crystal	space group	case	functional	formation enthalpy [eV per atom]	observed
Pt₃Nb₂S₈	P3̄m1	-	r²SCAN+rVV10	-0.7	-
Ba₄CuAgIn₂O₈	I4/mmm	-	r²SCAN	-1.8	-
VRuNi	P6̄m2	-	PET-OMat-S (machine-learned potential)	-0.1	-
In2S3	R-3c	-	HSE	-0.6	In2S3 (I41/amd): formation enthalpy -356 kJ/mol, or -0.738 eV/atom
Ta₁.₅Nb₀.₅Se₃	P2₁/m	substitutionally disordered alloy	r²SCAN	-0.9	-
Cs2HgSn3Br8	R3m	-	r²SCAN+rVV10	-1.0	-
RbH2PO4	I-42d	-	rev-vdW-DF2	-1.9	formation enthalpy -1569.7 kJ/mol (298 K)
Ni₀.₅Mg₁.₅GeO₄	Fd3̄m	substitutionally disordered alloy	r²SCAN+U	-2.4	-